First-principles data

Q: What does r²SCAN give for intermetallic CaIrGa [Imma, #74]?
A: The unscreened Drude plasma frequency ħω_p is 5.10 eV, the smallest principal Drude plasma energy ħω_p is 3.73 eV, the energy of the lowest plasmon mode is 14.20 eV, the plasmonic figure of merit −ε′/ε″ at 633 nm is 0.34, the solar absorptivity of the opaque material is 37 % and the daylight transmission at 10 nm thickness is 33 %.